{"formula": "Ti2N", "sg": "P-3m1", "xc": "r²SCAN", "R(450 nm) [%]": 45, "R(550 nm) [%]": 49, "R(633 nm) [%]": 52, "R(650 nm) [%]": 52}
{"formula": "Ni2Zr2P3", "sg": "C2/m, No. 12", "xc": "r²SCAN", "R(450 nm) [%]": 46, "R(550 nm) [%]": 47, "R(633 nm) [%]": 48, "R(650 nm) [%]": 48}
{"formula": "Mg3Pt4Ga", "sg": "I4/mmm", "xc": "r²SCAN", "R(450 nm) [%]": 54, "R(550 nm) [%]": 55, "R(633 nm) [%]": 59, "R(650 nm) [%]": 59}
{"formula": "CoZr2Hf", "sg": "Pnma, No. 62", "xc": "r²SCAN", "R(450 nm) [%]": 55, "R(550 nm) [%]": 57, "R(633 nm) [%]": 57, "R(650 nm) [%]": 57}
{"formula": "CuCoBa2N", "sg": "P4/mmm, No. 123", "xc": "r²SCAN", "R(450 nm) [%]": 44, "R(550 nm) [%]": 44, "R(633 nm) [%]": 38, "R(650 nm) [%]": 36}
{"formula": "GaIrNiLa2", "sg": "P4/nmm, No. 129", "xc": "r²SCAN", "R(450 nm) [%]": 49, "R(550 nm) [%]": 52, "R(633 nm) [%]": 56, "R(650 nm) [%]": 57}
{"formula": "TaReSi", "sg": "P-62m", "xc": "r²SCAN", "R(450 nm) [%]": 52, "R(550 nm) [%]": 52, "R(633 nm) [%]": 48, "R(650 nm) [%]": 47}
{"formula": "NiZr6Se2", "sg": "P-62m, No. 189", "xc": "r²SCAN", "R(450 nm) [%]": 51, "R(550 nm) [%]": 55, "R(633 nm) [%]": 57, "R(650 nm) [%]": 57}
{"formula": "Sr2Pd2Sn", "sg": "C2/c", "xc": "r²SCAN", "R(450 nm) [%]": 45, "R(550 nm) [%]": 54, "R(633 nm) [%]": 57, "R(650 nm) [%]": 56}
{"formula": "BaZn2Ga", "sg": "R-3m", "xc": "r²SCAN", "R(450 nm) [%]": 46, "R(550 nm) [%]": 52, "R(633 nm) [%]": 49, "R(650 nm) [%]": 51}
{"formula": "Ga2ZnSc", "sg": "Cmcm, No. 63", "xc": "r²SCAN", "R(450 nm) [%]": 55, "R(550 nm) [%]": 54, "R(633 nm) [%]": 55, "R(650 nm) [%]": 56}
{"formula": "Sn4CuIrLa2", "sg": "Amm2, No. 38", "xc": "r²SCAN", "R(450 nm) [%]": 47, "R(550 nm) [%]": 47, "R(633 nm) [%]": 51, "R(650 nm) [%]": 52}
{"formula": "Y6Rh5Ir", "sg": "Cmmm", "xc": "r²SCAN", "R(450 nm) [%]": 32, "R(550 nm) [%]": 45, "R(633 nm) [%]": 57, "R(650 nm) [%]": 59}
{"formula": "Pd6NbSb", "sg": "P4/mmm, No. 123", "xc": "r²SCAN", "R(450 nm) [%]": 55, "R(550 nm) [%]": 60, "R(633 nm) [%]": 59, "R(650 nm) [%]": 59}
{"formula": "Cr4Mo5V", "sg": "P4/mmm, No. 123", "xc": "r²SCAN", "R(450 nm) [%]": 59, "R(550 nm) [%]": 61, "R(633 nm) [%]": 61, "R(650 nm) [%]": 61}
{"formula": "Ag3Sr2", "sg": "Cmcm, No. 63", "xc": "r²SCAN", "R(450 nm) [%]": 63, "R(550 nm) [%]": 64, "R(633 nm) [%]": 62, "R(650 nm) [%]": 62}
{"formula": "ZrHfAs", "sg": "P-62m, No. 189", "xc": "r²SCAN", "R(450 nm) [%]": 50, "R(550 nm) [%]": 65, "R(633 nm) [%]": 66, "R(650 nm) [%]": 65}
{"formula": "Sn4IrLi", "sg": "I4/mcm, No. 140", "xc": "r²SCAN", "R(450 nm) [%]": 58, "R(550 nm) [%]": 58, "R(633 nm) [%]": 60, "R(650 nm) [%]": 61}
{"formula": "InPd8Sr3", "sg": "R3m, No. 160", "xc": "r²SCAN", "R(450 nm) [%]": 51, "R(550 nm) [%]": 56, "R(633 nm) [%]": 60, "R(650 nm) [%]": 61}
{"formula": "Ag4Au3Ge", "sg": "Immm", "xc": "r²SCAN", "R(450 nm) [%]": 55, "R(550 nm) [%]": 72, "R(633 nm) [%]": 76, "R(650 nm) [%]": 76}
{"formula": "IrMnTi2", "sg": "Fm-3m, No. 225", "xc": "r²SCAN", "R(450 nm) [%]": 65, "R(550 nm) [%]": 64, "R(633 nm) [%]": 61, "R(650 nm) [%]": 61}
{"formula": "Sr2Al3Ge", "sg": "Pmm2", "xc": "r²SCAN", "R(450 nm) [%]": 42, "R(550 nm) [%]": 47, "R(633 nm) [%]": 45, "R(650 nm) [%]": 44}
{"formula": "Y4Pt3Ag", "sg": "Pm", "xc": "r²SCAN", "R(450 nm) [%]": 45, "R(550 nm) [%]": 43, "R(633 nm) [%]": 47, "R(650 nm) [%]": 49}
{"formula": "Y2RuIrAl", "sg": "Imm2", "xc": "r²SCAN", "R(450 nm) [%]": 47, "R(550 nm) [%]": 46, "R(633 nm) [%]": 51, "R(650 nm) [%]": 52}